DFT results

Co6MnO8 [Fm-3m]
functional: PBE
remark: not the ground state
total magnetic moment: 19.59 μB/formula unit

InSn$_{3}$ [P$\bar{4}$m2]
functional: r²SCAN+rVV10
total magnetic moment: 0.00 μB/formula unit

LaBiFe2O6 [R32]
functional: PBEsol
remark: another spin order may be lower
total magnetic moment: 6.04 μB/formula unit

Ga$_{4}$TeSe$_{3}$ [P6$_{3}$mc]
functional: r2SCAN
total magnetic moment: 0.00 μB/formula unit

CeHf$_{2}$O$_{6}$ [I4/mmm]
functional: r²SCAN+U
total magnetic moment: 0.00 μB/formula unit

La$_{6}$Ir$_{2}$O [P2$_{1}$/c]
functional: r2SCAN
total magnetic moment: 0.00 μB/formula unit

NaSnN [P6$_{3}$mc]
functional: r²SCAN+rVV10
total magnetic moment: 0.00 μB/formula unit

ZnMnCr$_{2}$F$_{8}$ [C2/m]
functional: r²SCAN+U
total magnetic moment: 3.0 μB/formula unit